Within r²SCAN, Sr2PdCu3As4 (P-4m2) is found to have a zz component of the Sr electric-field-gradient tensor in its principal axis system of -0.66 ×10²¹ V/m², an EFG asymmetry parameter η at the Sr site of 0.05, a Sr quadrupolar coupling constant CQ (absolute value) of 4.87 MHz and a highest nuclear quadrupole resonance frequency of strontium of 0.811 MHz. Within r2SCAN+U, triclinic RuFe₇O₁₂ (No. 1) is found to have a max. atomic moment of 3.89 Bohr magnetons, a saturation magnetisation μ_0M_s of 0.23 T and an energy change from FM to the most stable non-FM ordering of -186 meV per magnetic atom. monoclinic AlGaN₂ (No. 8) ([100] axis strained uniaxially by +2.25%) was studied in r²SCAN (remark: without LO-TO splitting), where its highest Γ-point phonon frequency equals 711 cm^-1. C40 TaSi2 (P6422) was studied in r²SCAN, where its density of electronic states g(E) within roughly 0.2 eV on either side of the Fermi level equals 0.328 states/eV per atom. Within r²SCAN, ScZr5Rh6 (Cmmm) is found to have an absorptive part of the interband relative permittivity at 0.5 eV of 41, an absorptive part of the interband relative permittivity at 0.75 eV of 26, an absorptive part of the interband relative permittivity at 1 eV of 19, an absorptive part of the interband relative permittivity at 1.25 eV of 18, an absorptive part of the interband relative permittivity at 1.5 eV of 13 and an absorptive part of the interband relative permittivity at 2 eV of 10. Within TM, rhombohedral MoZrTaP₃ (No. 146) is found to have a cell volume per atom of 15.9 Å^3/atom. cubic PuCs₂Br₆ (No. 225) was studied in r2SCAN+U, where its net magnetic moment μ equals 0.00 μB/atom. Within r²SCAN, triclinic V₂S₃ (No. 2) (temp. 300 K) is found to have a 50% quantile of the κL-weighted phonon frequency distribution of 55 cm^-1 and a 90% quantile of the κL-weighted phonon frequency distribution of 171 cm^-1. VRu3 (P63/mmc) was studied in r²SCAN, where its cell volume per atom equals 13.4 Å^3/atom. monoclinic SiPN₃ (No. 9) (temp. 300 K) was studied in r²SCAN, where its 3rd-order/2nd-order force ratio in percent for thermal displacements with classical statistics equals 11, its Γ_4ph as a percentage of Γ_total for heat-carrying phonons equals 4 and its tunnelling contribution as a percentage of thermal conductivity equals 0.00. monoclinic Ga₇InN₈ (No. 8) (temp. 600 K) was studied in r²SCAN, where its lattice contribution to the thermal conductivity equals 40 W/m·K, its phonon thermal conductivity of the isotopically pure crystal equals 42 W/m·K, its lattice contribution to the thermal conductivity with 100 nm grains equals 17 W/m·K, its lattice component of thermal diffusivity equals 13 mm²/s, its CV per unit volume equals 3.17 MJ/(m³ K) and its mode-heat-capacity-weighted average anharmonic linewidth as a percentage of frequency equals 0.57. Within r²SCAN, orthorhombic SnCa₂Te₃ (No. 71) ([010] axis strained uniaxially by +1%) (remark: without LO-TO splitting) is found to have a highest Γ-point phonon frequency of 178 cm^-1. Ga2Se2S (I41md) (at 300 K) was studied in r2SCAN+rVV10, where its lattice contribution to the thermal conductivity equals 2.7 W/m·K, its phonon thermal conductivity of the isotopically pure crystal equals 2.7 W/m·K, its lattice contribution to the thermal conductivity with 100 nm grains equals 1.7 W/m·K, its lattice component of thermal diffusivity equals 1.9 mm²/s, its CV per unit volume equals 1.42 MJ/(m³ K) and its mode-heat-capacity-weighted average anharmonic linewidth as a percentage of frequency equals 2.1. Within GGA-PBEsol, rhombohedral NbO (No. 166) is found to have a density of electronic states g(E) within roughly 0.2 eV on either side of the Fermi level of 0.455 states/eV per atom, a Fermi-surface average of vF of 7.431 10⁵ m/s, a Voigt–Reuss–Hill shear modulus of 147.6 GPa, a VRH Young's modulus of 375.5 GPa, an elastic constant C11 of 476.1 GPa and an elastic constant C12 of 243.5 GPa. tetragonal Al₅BaSi₂ (No. 123) was studied in GGA-PBEsol, where its calculated density equals 3.33 g/cm³, its E_hull (compound itself excluded from the hull) equals 110 meV per atom and its density of states at the Fermi level equals 0.48 per eV per atom. Within r²SCAN, Hf4RhIn (P4/mmm) is found to have a lowest optical-branch frequency at the BZ center (negative for an imaginary mode) of 55.55 cm^-1. C14H4N2O8Pb2 (C2/c) was studied in HSE06, where its theoretical minimum direct band gap equals 3.35 eV, its theoretical energy gap including spin-orbit interaction equals 3.19 eV and its theoretical direct gap Eg,dir with spin-orbit coupling included equals 3.32 eV. triclinic C₈H₁₂S₄ (No. 2) (pressure: 4.5 GPa) was studied in r2SCAN+D3(BJ) (remark: doubtful: the cell isn't fully relaxed), where its theoretical min. direct gap equals 1.608 eV. Within r2SCAN shifted to the HSE06 gap, tetragonal Zn₂AgF₆ (No. 136) is found to have a theoretical absorption onset relative to the band gap of 0.04 eV, a direct optical absorption onset E_onset at 10 μm⁻¹ of 3.03 eV, an optical absorption coefficient for vertical transitions at a wavelength of 589 nm of 0.00 per μm and an ideal solar cell efficiency for a 0.5 μm thick absorber with direct absorption only of 8.7 %. Within r²SCAN, rhombohedral SnLa₂CaO₆ (No. 148) is found to have a bulk modulus divided by modulus of rigidity of 1.99, a longitudinal sound velocity vL of 5.51 km/s, a transverse acoustic velocity of 3.02 km/s, a mean sound speed of 3.37 km/s, a θ_Debye of 412 K and a minimum lattice thermal conductivity of 1.1 W/m·K. BiPoI (P3m1) was studied in r2SCAN+rVV10, where its zz component of the I electric-field-gradient tensor in its principal axis system equals 12.2 ×10²¹ V/m², its EFG asymmetry parameter η at the I site equals 0.00, its I quadrupolar coupling constant CQ (absolute value) equals 204 MHz and its highest nuclear quadrupole resonance frequency of iodine equals 61.1 MHz. tetragonal GaMg₂AgSe₄ (No. 121) was studied in r2SCAN+rVV10, where its root mean square atomic displacement (Se, ∥ c, 298 K) equals 0.122 Å and its √⟨u_⊥c²⟩ of Se at 298 K equals 0.117 Å. rhombohedral V₂GeC (No. 160) was studied in r²SCAN, where its shear modulus G equals 111 GPa, its elastic modulus (E) equals 281 GPa, its Poisson ratio (ν) equals 0.27, its calculated density equals 6.62 g/cm³, its bulk modulus (K) equals 201 GPa and its universal elastic anisotropy (AU) equals 0.41. Experiment gives V2GeC (MAX phase, P63/mmc) a bulk modulus of 165 GPa. Experiment gives V2GeC (P63/mmc) a density of 6.5 g/cm³. A selenium-on-phosphorus substitution (Se_P) in orthorhombic PbHgP₁₄ (No. 62) (Wyckoff position 8d at (0.14, 0.05, 0.14), chemical potential limit that minimizes the defect formation energy) was studied in r2SCAN with HSE06 band edges (remark: further charges may be stable), where its formation energy ΔEf with the Fermi level at the center of the bandgap equals 0.76 eV.